Task: estimate the r²SCAN result for Hg$_2$Ta$_2$F$_{11}$ (C2/c).
Answer: r²SCAN bandgap excluding SOC 1.15 eV

Q: What does r²SCAN give for Fr$_2$NaAl$_3$F$_{12}$ (R$\bar{3}$m)?
A: The r²SCAN bandgap excluding SOC is 7.82 eV.

Task: estimate the r²SCAN result for HP-KB$_3$O$_5$ (C2/c).
Answer: r²SCAN bandgap excluding SOC 6.55 eV

Task: estimate the r²SCAN result for Rb$_5$NaF$_6$ (C2/m).
Answer: r²SCAN bandgap excluding SOC 6.33 eV

Q: What does r²SCAN give for ZnWO$_4$ (C2/c)?
A: The r²SCAN bandgap excluding SOC is 3.54 eV.

Q: What does r²SCAN give for β-Li$_5$AlO$_4$?
A: The r²SCAN bandgap excluding SOC is 5.77 eV.

Task: estimate the r²SCAN result for C$_{19}$H$_{17}$N (P2$_1$).
Answer: r²SCAN bandgap excluding SOC 2.93 eV

Task: estimate the r²SCAN result for BiInTeO$_6$ (P$\bar{3}$1c).
Answer: r²SCAN bandgap excluding SOC 2.63 eV